DFT results

orthorhombic TiCrRu5Ir (space group Amm2, no. 38), at 8 GPa
functional: PBEsol
remark: without LO-TO splitting
highest optical phonon frequency at Γ: 263 cm-1

BaCa3Zn2 (space group P4mm)
functional: PBEsol
remark: without LO-TO splitting
highest optical phonon frequency at Γ: 172 cm-1

Mn2Ru4Al3In3 (space group I4/mmm), on the lattice of Mn2Fe4Al3In3
functional: MACE-MPA-0 (machine-learned potential)
remark: doubtful: it relaxed to a cell whose proportions differ from the given one's by over 8%; without LO-TO splitting
highest optical phonon frequency at Γ: 295 cm-1

rhombohedral Cs2EuNb6Br18 (space group R-3, no. 148)
functional: PBEsol+U
remark: without LO-TO splitting
highest optical phonon frequency at Γ: 294 cm-1

orthorhombic Hf2Ti2CN3 (space group Pmmm, no. 47)
functional: PBEsol
remark: without LO-TO splitting
highest optical phonon frequency at Γ: 707 cm-1

Pt2Ag3 (space group R-3m)
functional: EAM (force field)
remark: without LO-TO splitting
highest optical phonon frequency at Γ: 179 cm-1

orthorhombic ordered W0.5Mo0.5Pt (space group Pmmm, no. 47)
functional: PET-OMat-S (machine-learned potential)
remark: without LO-TO splitting
highest optical phonon frequency at Γ: 189 cm-1

cubic MgLaYAl (space group F-43m, no. 216)
functional: PET-OMAD-S (machine-learned potential)
remark: without LO-TO splitting
highest optical phonon frequency at Γ: 217 cm-1

orthorhombic Zr3Ni4Ge4 (space group Immm, no. 71)
functional: PET-OMat-S (machine-learned potential)
remark: without LO-TO splitting
highest optical phonon frequency at Γ: 277 cm-1

Hf3PbO8 (space group Immm)
functional: PBEsol
remark: without LO-TO splitting
highest optical phonon frequency at Γ: 754 cm-1

rhombohedral Hg3S2Se (space group R3m, no. 160)
functional: PBEsol
remark: without LO-TO splitting
highest optical phonon frequency at Γ: 275 cm-1

hexagonal LaGa2 (space group P6/mmm, no. 191), -3.6% (11-20) biaxial strain
functional: r2SCAN
remark: without LO-TO splitting
highest optical phonon frequency at Γ: 268 cm-1

SiAsS (space group P-1)
functional: vdW-DF3-opt1
remark: without LO-TO splitting
highest optical phonon frequency at Γ: 522 cm-1

monoclinic Sr2MnTaO6 (space group C2/m, no. 12)
functional: r2SCAN+U
remark: has imaginary modes; without LO-TO splitting
highest optical phonon frequency at Γ: 836 cm-1

orthorhombic C3H20N4S10 (space group Fmm2, no. 42)
functional: rVV10
remark: without LO-TO splitting
highest optical phonon frequency at Γ: 3082 cm-1

trigonal ordered Rb0.5K2.5P (space group P3m1, no. 156), -1.5% (0001) biaxial strain
functional: HSE06
remark: without LO-TO splitting
highest optical phonon frequency at Γ: 174 cm-1